DFT results

monoclinic AgAu₄ (space group C2/m); r²SCAN; average Bader volume per Ag atom 15.5 Å³; average Bader volume per Au atom 18.0 Å³
tetragonal Rb₂KAsO₄ (space group I4̄2m); r²SCAN; average Bader volume per Rb atom 26.6 Å³; average Bader volume per K atom 23.1 Å³; average Bader volume per As atom 8.3 Å³; average Bader volume per O atom 20.0 Å³
MgRu2Ge (space group Cmcm); r²SCAN; average Bader volume per Mg atom 5.3 Å³; average Bader volume per Ru atom 19.9 Å³; average Bader volume per Ge atom 13.9 Å³
Y5Te3 (space group P63/mcm); r2SCAN+rVV10; average Bader volume per Y atom 20.6 Å³; average Bader volume per Te atom 37.3 Å³
Sr2Cu3GaAl4 (space group P-4m2); r²SCAN; average Bader volume per Sr atom 18.5 Å³; average Bader volume per Cu atom 24.8 Å³; average Bader volume per Ga atom 25.7 Å³; average Bader volume per Al atom 14.5 Å³
C2H10N2O6P2Zn2 (space group P21/c); r2SCAN+rVV10; average Bader volume per N atom 13.3 Å³; average Bader volume per H atom 5.8 Å³; average Bader volume per Zn atom 11.5 Å³; average Bader volume per C atom 7.7 Å³; average Bader volume per P atom 3.9 Å³; average Bader volume per O atom 17.3 Å³
Ti2Fe3Ge (space group P63/mmc); r²SCAN; average Bader volume per Ti atom 10.8 Å³; average Bader volume per Fe atom 13.9 Å³; average Bader volume per Ge atom 17.1 Å³
tetragonal Tl₂TiI₅Br (space group I4mm); r2SCAN+rVV10; average Bader volume per Tl atom 33.9 Å³; average Bader volume per Ti atom 10.0 Å³; average Bader volume per I atom 42.8 Å³; average Bader volume per Br atom 35.7 Å³